First-principles data

1. monoclinic Ga2O3, defect pair of a zinc atom occupying a gallium lattice site and a hydrogen interstitial: PBE0 (+1/0) defect level above the top of the valence band 1.04 eV
2. (10-11) hexagonal CW surface, terminated by C over W and, on the other side, terminated by W over C: DFT-r2SCAN avg. surface energy γ_s 4.05 J m⁻², mean direction-averaged surface stress (tensile positive) 5.0 N/m; vs lab value: CW (P-6m2): mean surface energy 2.8 J/m²
3. RuZn5 (space group Immm): DFT-r2SCAN shear modulus G 68 GPa, modulus of elasticity in tension 175 GPa
4. (1 0 1) LaNi4Si2 surface (space group I4/mcm), 7.7 Å film: DFT-HSE06 calculated E_gap 0.00 eV
5. O8Rb3Te2Tl (space group P-3m1): DFT-HSE06 calculated lowest direct bandgap 3.98 eV, calculated band gap including spin-orbit coupling 3.41 eV, calculated direct gap E_g,dir with spin-orbit coupling included 3.94 eV
6. As3In2Sn (space group Imm2): r2SCAN+rVV10 plasma frequency ω_p 3.61 eV, rms band velocity at the Fermi level 8.46 ×10⁵ m/s, product of electrical resistivity ρ and carrier mean free path λ 34.1 ×10⁻¹⁶ Ω m², lowest plasma frequency ω_p 1.34 eV, largest principal plasma frequency 5.84 eV, ρ × λ (best axis) 14.2 ×10⁻¹⁶ Ω m²
7. La2O6PdPt (space group C2/m): DFT-r2SCAN occupation n_5d per Pt atom 7.6, Pt 5d-band center vs. VBM (occupied states) -3.94 eV, occupation n_2p per O atom 4.8, O 2p-band center vs. VBM (occupied states) -3.51 eV
8. AgAl2Au6 (space group Amm2): DFT-r2SCAN electric field gradient V_zz at Ag -4.80 ×10²¹ V/m², EFG asymmetry (Ag) 0.28, electric field gradient V_zz at Al 2.34 ×10²¹ V/m², EFG asymmetry (Al) 0.75, absolute value of eQV_zz/h at the aluminum nucleus 8.30 MHz, highest ν_NQR(Al) 2.29 MHz